Simulation summary

1. RbAgSe4 (P212121), Sb on Se's site, site 4a at 0.14 0.36 0.82: r²SCAN+rVV10 with HSE06 band edges ZPL energy for hole capture by the -1 charge state 1.12 eV, Franck–Condon relaxation energy on hole trapping by the -1 charge state 0.25 eV, mean phonon energy of the q → q + 1 hole-capture transition with q = -1 12 meV, lower bound on the electron–phonon coupling strength (Huang–Rhys S) for hole capture at defect charge -1 19.9, classical barrier ΔEb for non-radiative hole capture in the -1 charge state 0.78 eV, peak emission energy Eem for hole capture at charge -1 (if radiative) 0.88 eV